Calculated properties

1. tetragonal strontium orthoplumbate (space group I4/mmm, #139): SevenNet-l3i5 (machine-learned potential) cell volume (14 atoms) 235.3 Å³
2. trigonal Ru₂BaO₆ (space group P3̄1m, #162): DFT (r2SCAN) cell volume V (Z = 1) 135.5 Å³
3. cubic SnIn₃ (space group Pm3̄m, #221): DFT (PBEsol) volume of the unit cell (4 atoms) 103.1 Å³, volume per atom 25.79 Å³
4. Zr4TaAl3 (space group I4/mcm): DFT (r2SCAN) volume of the conventional unit cell 637.1 Å³, number of atoms in the cell 32, volume per atom 19.91 Å³
5. cubic InNiAuMn (space group P4̄3m, #215): PET-OMat-S (machine-learned potential) cell volume V (16 atoms) 259.4 Å³
6. orthorhombic Cs₂Se₃ (space group Cmc2₁, #36): PET-OMAD-S+D3(BJ) (machine-learned potential) cell volume 647.7 Å³, number of atoms in the cell 20, volume per atom 32.39 Å³
7. monoclinic Rh₃CoO₆ (space group Pc, #7): r²SCAN+U volume of the unit cell 200.6 Å³, number of atoms in the cell 20, volume per atom 10.03 Å³
8. rhombohedral UYS₂ (space group R3̄m, #166): DFT (r2SCAN) cell volume V (hexagonal axes, 12 atoms) 258.5 Å³